Calculated properties

When TaNbRhPt (Pmmm, #47) is calculated with DFT-r2SCAN, the bulk modulus B0 is 254 GPa.
We ran PET-OMat-S (machine-learned potential) on LaZn3Al (I4mm, #107) and found that its bulk modulus B0 is 67 GPa.
When Sn2Ge9Si5 (R3m) is calculated with PET-OMat-S (machine-learned potential), the bulk modulus B0 is 60 GPa.
When Co3Pt7 (C2/m) is calculated with DFT-r2SCAN, the bulk modulus B0 is 241 GPa.
We ran DFT-r2SCAN on Ni2IrPt2 (R-3m) and found that its bulk modulus B0 is 246 GPa.
When YBiO2Se (P21/m, #11) is calculated with DFT-r2SCAN, the bulk modulus B0 is 88 GPa.
We ran DFT-r2SCAN on Sc4PdZnGa2 (R-3m) and found that its bulk modulus B0 is 93 GPa.
When CoCuZnGa (P4mm, #99) is calculated with DFT-r2SCAN, the bulk modulus B0 is 143 GPa.
When YMg4S5 (I4/mmm, #139) is calculated with DFT-r2SCAN, the bulk modulus B0 is 79 GPa.
When LaTiGe3 (P63/mmc) is calculated with DFT-r2SCAN, the bulk modulus B0 is 97 GPa.
We ran r2SCAN+rVV10 on Sr4Bi2O (I4/mmm, #139) and found that its bulk modulus B0 is 43 GPa.
We ran r2SCAN+rVV10 on Bi2(SeO4)(TeO3)2 (C2/c, #15) and found that its bulk modulus B0 is 45 GPa.
We ran DFT-HSE06 on Mo2Sn3Pb (Fmm2, #42) and found that its bulk modulus B0 is 129 GPa.
We ran vdW-DF2 on spodumene (LiAlSi2O6) and found that its bulk modulus B0 is 127 GPa. As measured, LiAlSi2O6 (C2/c) has a bulk modulus of 144 GPa (spodumene HT-C2/c).
We ran DFT-r2SCAN on CaRh2Sn2 (I4/mmm, #139) and found that its bulk modulus B0 is 92 GPa.
We ran SevenNet-l3i5 (machine-learned potential) on GdNbSe4 (C2/c, #15) and found that its bulk modulus B0 is 57 GPa.
We ran r2SCAN+rVV10 on C2H4LiNaO5 (P-1, #2) and found that its bulk modulus B0 is 26 GPa.
When Er (P63/mmc) is calculated with optB86b-vdW, the bulk modulus B0 is 47 GPa. Experimentally, Er (P63/mmc) has a bulk modulus of 46.7 GPa (hexagonal, single crystal, 123 K, adiabatic, from single-crystal elastic constants, Voigt average).
When SrMg2BiSb (P3m1) is calculated with r2SCAN+rVV10, the bulk modulus B0 is 40 GPa.
When U2V2O11 (P21/c, #14) is calculated with DFT-r2SCAN, the bulk modulus B0 is 41 GPa.
We ran DFT-HSE06 on TaAu2 (P6/mmm) and found that its bulk modulus B0 is 207 GPa.
When Pt2Ni3Ge4 (P3m1, #156) is calculated with DFT-r2SCAN, the bulk modulus B0 is 162 GPa.
We ran PET-MAD-S 1.6 (machine-learned potential) on PbTiF6 (Fm-3m) and found that its bulk modulus B0 is 53 GPa.
When FeGe(BO3)2 (P-1, #2) is calculated with r2SCAN+U, the bulk modulus B0 is 178 GPa.
We ran PET-OMat-S (machine-learned potential) on Cr2Fe5Ni (I4/mmm, #139) and found that its bulk modulus B0 is 109 GPa.
We ran r2SCAN+U on Ni2CoTeO6 (R3, #146) and found that its bulk modulus B0 is 176 GPa.
When LuScN2 (Cmmm, #65) is calculated with PET-OMAD-S (machine-learned potential), the bulk modulus B0 is 205 GPa.
We ran DFT-r2SCAN on V3W3Si2 (R32, #155) and found that its bulk modulus B0 is 256 GPa.
When W3Mo5 (P4mm, #99) is calculated with DFT-PBEsol, the bulk modulus B0 is 297 GPa.
We ran DFT-r2SCAN on CoMnS3 (P-1, #2) and found that its bulk modulus B0 is 58 GPa.
When Sc6AgTe2 (P-62m, #189) is calculated with DFT-r2SCAN, the bulk modulus B0 is 75 GPa.
We ran SevenNet-l3i5 (machine-learned potential) on LaSc2Zn (P4/mmm) and found that its bulk modulus B0 is 46 GPa.